DFT (r2SCAN) gives Sc2BiO (space group P4/nmm) a unscreened plasma energy of free electrons of 3.26 eV, a least unscreened plasma energy over polarisations of 0.93 eV, a lowest plasmon of 13.74 eV, a sunlight absorbed by an opaque piece of 56 %, a daylight through a 10 nm film of 38 % and a width of hyperbolic range of 0.25 eV.